formula, space group, method, remark, result
InScBiI, P-6m2, rev-vdW-DF2, -, volume of the conventional unit cell (8 atoms) 260.2 Å³
simple cubic Bi, Pm3̄m, rSCAN, -, volume of the conventional unit cell (1 atom) 34.78 Å³
Pt₂NbMg, P4/mmm, DFT-r2SCAN, -, volume of the conventional unit cell 63.28 Å³; number of atoms in the cell 4
herzenbergite (SnS), -, PET-MAD-S 1.6 (machine-learned potential), -, volume of the conventional unit cell 202.7 Å³; number of formula units Z 4
TiSi₃C₄, P3m1, MACE-MPA-0 (machine-learned potential), -, volume of the conventional unit cell 90.29 Å³; number of atoms in the cell 8
ZrY₂C₃, C2/m, BEEF-vdW, -, volume of the conventional unit cell (12 atoms) 182.4 Å³
NbHf₂TiSi₄, Pmmm, vdW-DF-cx, -, volume of the conventional unit cell (8 atoms) 129.8 Å³
HfSiC₂, R3m, DFT (LDA), -, "volume of the conventional unit cell (hexagonal axes, Z = 3) 152.8 Å³; volume per atom 12.74 Å³"
TiLa₂SrO₆, C2/m, DFT-HSE06, -, volume of the conventional unit cell 289.7 Å³; number of formula units Z 2; volume per atom 14.48 Å³
BeRu₃O, P3m1, DFT-r2SCAN, -, volume of the conventional unit cell (40 atoms) 436.8 Å³
TiKF₄, Cmcm, r²SCAN+rVV10, -, volume of the conventional unit cell (24 atoms) 369.4 Å³
Zr₂Ta₃CN₄, P3m1, PET-OMat-S (machine-learned potential), -, volume of the conventional unit cell (10 atoms) 116.2 Å³
NiIrSi, F4̄3m, DFT (LDA), -, volume of the conventional unit cell (12 atoms) 162.0 Å³
GaCuC₄P₄, P4̄3m, r²SCAN+D3(BJ)-ATM, -, volume of the conventional unit cell (Z = 1) 290.1 Å³; volume per atom 29.01 Å³
GeSc₂Te₄, R3m, r²SCAN+rVV10, -, volume of the conventional unit cell (hexagonal axes) 621.2 Å³; number of formula units Z 3
AgCsS, P6̄m2, MACE-MPA-0 (machine-learned potential), -, volume of the conventional unit cell (Z = 1) 91.58 Å³
InNi₂S₃, P3̄m1, DFT-r2SCAN, -, volume of the conventional unit cell 202.8 Å³; number of formula units Z 2
cubic WC, -, MS1, -, volume of the conventional unit cell 82.76 Å³; number of atoms in the cell 8
ErMnAl, Imma, DFT-r2SCAN, -, volume of the conventional unit cell 233.4 Å³; number of formula units Z 4; volume per atom 19.45 Å³
ZrHfCSb, P6̄m2, optB86b-vdW, -, volume of the conventional unit cell 140.4 Å³; number of formula units Z 2
Si₃O₅NH, Cm, r²SCAN+rVV10, -, volume of the conventional unit cell (Z = 4) 646.0 Å³
FeV₅, P4/mmm, DFT (LDA), -, volume of the conventional unit cell (Z = 1) 71.94 Å³
InS, I4/mmm, TM, -, volume of the conventional unit cell (Z = 4) 174.8 Å³
HgCsAsS₄, I4̄, r²SCAN+rVV10, -, volume of the conventional unit cell (Z = 2) 408.7 Å³
Ni2Al, Cmc21, DFT-PBEsol, -, volume of the conventional unit cell 139.0 Å³; number of atoms in the cell 12; volume per atom 11.58 Å³
Ag₂LiF₄, I4/mcm, DFT-r2SCAN, -, volume of the conventional unit cell (28 atoms) 386.4 Å³; volume per atom 13.80 Å³
HgZnSeS, R3m, DFT-PBE, -, volume of the conventional unit cell (hexagonal axes) 301.9 Å³; number of atoms in the cell 12
Ca₄SeO₃, Pm3̄m, DFT-PBEsol, -, volume of the conventional unit cell (Z = 1) 137.1 Å³
Mo₂V₅, I4/mmm, DFT-r2SCAN, -, volume of the conventional unit cell (Z = 2) 194.8 Å³
GeBi2Se2Te2, Imm2, DFT-PBEsol, -, volume of the conventional unit cell (14 atoms) 419.7 Å³; volume per atom 29.98 Å³
Ti2Fe3Co2, Cm, DFT-PBEsol, doubtful, volume of the conventional unit cell 166.2 Å³; number of formula units Z 2
Al₁₅Ir₂₄La₈Si, Cmm2, DFT-PBEsol, -, volume of the conventional unit cell (Z = 2) 1653 Å³; volume per atom 17.22 Å³